First-principles data

Rb2MoOF5 (I4mm, tetragonal) | r²SCAN+U | paramagnetic Curie temperature θ_p -0.51 K
K2IrCuH6 (P-3m1, trigonal) | r²SCAN | calculated smallest direct gap including spin–orbit coupling (SOC) 2.03 eV
YPSe2S2 (P-1, triclinic) | HSE06 | electronic part of the relative permittivity (ε_el) 5.19 | refractive index n 2.28 | birefringence 0.314 | normal-incidence reflectance below the band gap 0.152 | electronic contribution to the polarizability 21.3 Å³ per formula unit
ordered Ba2NI0.2Cl0.8 (R-3m, rhombohedral) | r²SCAN+rVV10 | hole effective mass in the ab plane 2.0 m₀ | hole effective mass along the c axis 4.9 m₀
C28H24CoN18 (P-1, triclinic) | r²SCAN+rVV10 | J_s 0.050 T
Fe3NiAl4 (P4/mmm) | r²SCAN | imaginary dielectric function ε_2 (interband only) at 0.5 eV 75 | imaginary dielectric function ε_2 (interband only) at 0.75 eV 64 | imaginary dielectric function ε_2 (interband only) at 1 eV 42 | imaginary dielectric function ε_2 (interband only) at 1.25 eV 30 | imaginary dielectric function ε_2 (interband only) at 1.5 eV 24 | imaginary dielectric function ε_2 (interband only) at 2 eV 20
interface between Nb3Pt and SiO2 | r²SCAN (remark: a learned potential made the glass) | effective gate work function φ_m,eff 4.119 eV | electrode work function (WF) after interface cleavage 3.970 eV
Hf2In (P6_3/mmc, hexagonal) | r²SCAN | formation energy -0.2 eV atom⁻¹
Rb3Zr2Cl9 (P63/mmc) | HSEsol | volume per atom 29 A^3/atom
Pb2SbAt (R-3m, rhombohedral) | r²SCAN+rVV10 | density of states at the Fermi level 0.007 per eV per atom
HfF4 (P42/m), at 600 K | r²SCAN | phonon frequency at which cumulative κ_lat reaches 50% of the total 67 1/cm | phonon frequency at which cumulative κ_lat reaches 90% of the total 128 1/cm
SrLaFeTaO6 (Pc, monoclinic) | r²SCAN+U | formation energy -3.2 eV atom⁻¹
Sc6ZnHgN2 (R32) | PET-OMat-S (machine-learned potential) (remark: without LO-TO splitting) | highest phonon wavenumber at q = 0 (without LO–TO splitting) 456 1/cm
CsGeSe3 (P-1, triclinic) | PBEsol | wavenumber of the lowest-lying optical phonon at the Brillouin zone centre (negative if imaginary) 37.87 1/cm | mean electronic dielectric constant ε_∞ 6.726 | zero-frequency electronic refractive index (directional average) 2.594
MgVSi2O6 (C2/c, monoclinic) | r²SCAN+U | EFG tensor eigenvalue V_zz for Mg 0.109 ×10²¹ V/m² | η_Q(Mg) 0.09 | absolute value of the nuclear quadrupole coupling constant of magnesium 0.525 MHz | highest pure quadrupole resonance frequency of magnesium 0.157 MHz | EFG tensor eigenvalue V_zz for V -4.17 ×10²¹ V/m² | η_Q(V) 0.26
KCaMoCl6 (P-31c, trigonal) | r²SCAN+U+rVV10 | N_v at 300 K 6.9e+20 cm^-3 | valence-band separation E_v1 − E_v2 within the VBM spin channel 0.00 eV | splitting between the highest spin-up and highest spin-down valence states 0.99 eV
Ti2Pd2InSb (I-42d, tetragonal) | r²SCAN | energy above the hull (EAH) 7 meV atom⁻¹ | cohesive energy E_c 4.35 eV atom⁻¹ | crystal density 7.69 g/cm^3 | SOC-corrected formation energy -0.602 eV atom⁻¹
Rb4CdSi2O7 (P-1) | r²SCAN | average net Bader charge per Rb atom 0.86 e | average net Bader charge per Cd atom 1.20 e | average net Bader charge per Si atom 3.29 e | average net Bader charge per O atom -1.60 e
scheelite CaWO4(112) on trigonal BaMg2P2(0001), lattice match 2 | r²SCAN+rVV10 | work of separation 0.706 J/m^2 | smallest cross-interface atomic separation 1.92 Å | interfacial dipole 0.206 eV
Y4Rh4Ge3 (C2/c, monoclinic) | r²SCAN | average net Bader charge per Y atom 1.67 e | average net Bader charge per Rh atom -1.24 e | average net Bader charge per Ge atom -0.57 e
UFeGa (P-62m, hexagonal) | r²SCAN | EFG tensor eigenvalue V_zz for Ga -2.84 ×10²¹ V/m² | η_Q(Ga) 0.42 | absolute value of the nuclear quadrupole coupling constant of gallium 11.7 MHz | highest pure quadrupole resonance frequency of gallium 6.04 MHz
BeZnSn2As4 (I-4), Al on Be's site | r²SCAN with HSE06 band edges | ε(+1/0) − E_v 1.14 eV | E_c − ε(+1/0) 0.01 eV
Ti3Mn2Fe (P4/mmm, tetragonal), (001) biaxial strain, ε_∥ = +3%, ε_⊥ = 0 | PBEsol | wavenumber of the lowest-lying optical phonon at the Brillouin zone centre (negative if imaginary) 99.82 1/cm
Ru2MoGa (Fm-3m, cubic) | r²SCAN | per-atom electron population of the occupied Ru(4d) states 7.3 | occupied Ru 4d band center relative to the Fermi level -3.42 eV | per-atom electron population of the occupied Mo(4d) states 5.0 | occupied Mo 4d band center relative to the Fermi level -3.75 eV | per-atom electron population of the occupied Ga(4s) states 1.1 | occupied Ga 4s band center relative to the Fermi level -7.97 eV
ordered Ga0.25Al0.75N (P-43m, cubic) | r²SCAN | ε(0) 8
BaRhIn3 (Cmmm) | r²SCAN | imaginary dielectric function ε_2 (interband only) at 3 eV 12 | imaginary dielectric function ε_2 (interband only) at 5 eV 6.8
Ca3Fe4V6O24 (P-1, triclinic) | r²SCAN+U | volume per atom 13 A^3/atom
Y2FeRu3 (R-3m) | r²SCAN | unscreened free-carrier plasma energy ħω_p 3.70 eV | minimum unscreened plasma energy over polarizations 3.10 eV | lowest-energy plasmon 9.71 eV | localized surface plasmon resonance quality factor −ε_1/ε_2 at 633 nm 0.34 | total solar absorptance of an opaque surface 34 % | fraction of daylight transmitted by a 10-nm-thick film 16 %
MgIn12Bi7 (R-3, rhombohedral) | r²SCAN+rVV10 | In 5s partial density of states at the Fermi level per eV per In atom 0.13 | In 5p partial density of states at the Fermi level per eV per In atom 0.22 | Bi 6s partial density of states at the Fermi level per eV per Bi atom 0.028 | Bi 6p partial density of states at the Fermi level per eV per Bi atom 0.53
TlScSiS4 (P2_1/m, monoclinic) | r²SCAN | minimum Si–S interatomic distance 2.10 Å | minimum Sc–S interatomic distance 2.56 Å | minimum Tl–S interatomic distance 3.07 Å
Sc5Sb2Te2 (Cmce, orthorhombic) | r²SCAN+rVV10 | K_0 74 GPa
GaS on SnS2 | r²SCAN+rVV10 | interlayer binding energy 12.5 meV/Å² | interlayer distance 3.48 Å | interfacial dipole -0.0173 eV